Co6CuPt12 in R-3; r2SCAN; formation energy relative to the convex hull 53 meV atom⁻¹; cohesive energy per atom 5.39 eV/atom; N(E_F) 0.77 per eV per atom; band value of the electronic specific heat coefficient 34.6 mJ/(mol K²); mass density 17.22 g/cm3; ΔE_f with SOC -0.091 eV/atom
Sr3Ca7Pt4 in C2/m; r2SCAN; formation energy relative to the convex hull 97 meV atom⁻¹; cohesive energy per atom 3.66 eV/atom; N(E_F) 0.59 per eV per atom; band value of the electronic specific heat coefficient 19.5 mJ/(mol K²); mass density 5.21 g/cm3; ΔE_f with SOC -0.585 eV/atom
CuLa6Sb2 in P-62m; r2SCAN+rVV10; formation energy relative to the convex hull 37 meV atom⁻¹; cohesive energy per atom 4.63 eV/atom; N(E_F) 0.79 per eV per atom; band value of the electronic specific heat coefficient 16.65 mJ/(mol K²); mass density 6.68 g/cm3; ΔE_f with SOC -0.728 eV/atom
Ag7SnTe6 in R3; r2SCAN+rVV10; formation energy relative to the convex hull 62 meV atom⁻¹; cohesive energy per atom 2.95 eV/atom; N(E_F) 0.45 per eV per atom; band value of the electronic specific heat coefficient 14.8 mJ/(mol K²); mass density 7.42 g/cm3; ΔE_f with SOC -0.051 eV/atom